DFT results

Task: estimate the DFT (r2SCAN) result for YSc3Al8 (P3m1).
Answer: R(450 nm) 55 %, R(550 nm) 56 %, R(633 nm) 59 % and R(650 nm) 58 %

Task: estimate the r2SCAN+rVV10 result for RbTaTe3 (P63/mmc).
Answer: R(450 nm) 23 %, R(550 nm) 28 %, R(633 nm) 40 % and R(650 nm) 41 %

Task: estimate the DFT (r2SCAN) result for ScZr3Pd12 (P4/mmm).
Answer: R(450 nm) 68 %, R(550 nm) 64 %, R(633 nm) 61 % and R(650 nm) 60 %

Task: estimate the r2SCAN+rVV10 result for Mo3Te2S4 (P3m1).
Answer: R(450 nm) 46 %, R(550 nm) 40 %, R(633 nm) 40 % and R(650 nm) 40 %